DFT (r2SCAN) predicts that Mg2Pt (space group I4/mcm) has a mean linear CTE at 300 K of 12.0 ×10⁻⁶ K⁻¹, a linear thermal expansivity α averaged over the range 300–1000 K of 12.8 ×10⁻⁶ K⁻¹, a fully quasi-harmonic thermal expansion coefficient at 300 K of 12.8 ×10⁻⁶ K⁻¹, an electronic part of the thermal expansion of 0.1 ×10⁻⁶ K⁻¹, an average Gruneisen parameter at 300 K of 1.30 and an isochoric temperature derivative of pressure at 300 K of 2.7 MPa/K.